First-principles data

D022 NbGa<sub>3</sub> by revPBE => DOS within ~0.2 eV of E<sub>F</sub> 0.156 states/eV per atom, average Fermi velocity 3.541 10⁵ m/s
CsWOF<sub>5</sub> in Imm2 by DD-r²SCANH with spin-orbit coupling => calculated electronic band gap 9.7 eV
NiRhO<sub>3</sub> in R-3 by r2SCAN meta-GGA => density ρ 7.04 g/cm³, decomposition energy ΔE<sub>d</sub> (compound minus competing phases) 34 meV atom⁻¹, cohesive energy of the solid 4.73 eV per atom, electronic density of states at the Fermi level N(E<sub>F</sub>) 0.42 per eV per atom
wurtzite ZnS in P63mc, +2.25% biaxial strain in the (0001) plane, other dimensions held by DFT (PBEsol) => frequency of the lowest Γ-point optical mode (negative values denote imaginary frequencies) 71.02 1/cm
β-Si3N4 in P63/m by HSE06 hybrid DFT => calculated electronic band gap 5.8 eV [experimental value: Si3N4 (amorphous): band gap = 5.0 eV (298 K)]
MnNbBr<sub>6</sub> in R3, double counting: following, kelvin: 600 by PBEsol+DMFT at 600 K, paramagnetic => PM-phase electronic gap within DMFT 0.0 eV, largest long-lived local moment along one axis in paramagnetic DMFT 4.8 μB, largest DMFT instantaneous local moment m<sub>inst</sub> along the spin quantisation axis 4.84 μB
Pb<sub>6</sub>S<sub>5</sub>Se (0 1 0) in C2/m, 18.9 Å thick film by RPBE => surface EA 3.8 eV
In<sub>3</sub>SiH<sub>3</sub>Te<sub>3</sub> in Cm by r2SCAN meta-GGA => calculated minimum direct band gap 2.33 eV
HgZnAsO<sub>4</sub> in C2/m by r²SCAN+rVV10 => density ρ 6.02 g/cm³, decomposition energy ΔE<sub>d</sub> (compound minus competing phases) 41 meV atom⁻¹, cohesive energy of the solid 3.67 eV per atom
CsVO<sub>3</sub> in Pbcm by r2SCAN meta-GGA => density ρ 3.97 g/cm³, decomposition energy ΔE<sub>d</sub> (compound minus competing phases) -32 meV atom⁻¹, cohesive energy of the solid 5.33 eV per atom
Bi<sub>2</sub>Sb<sub>2</sub>S<sub>3</sub>Te<sub>3</sub> in Cm, two-dimensional crystal, 2 layers thick by PET-OMat-S+D3(BJ) (machine-learned potential) => energy of cleavage 0.3 J m⁻²
CaPdPtGe<sub>2</sub> in I-4m2 by r2SCAN meta-GGA => width of the hyperbolic energy window 0.00 eV, chroma C* 19, perceptual lightness L* 76, CIE a* -1, b* 19, smallest principal plasma frequency ħω_p 5.32 eV